Computed values

Compound & Space group & Theory & Unit cell volume [Å³] & Number of atoms in the cell \\
\hline
Zr₃O (zirconium oxide) & P6₃22, hexagonal & r²SCAN & 143.7 & 8 \\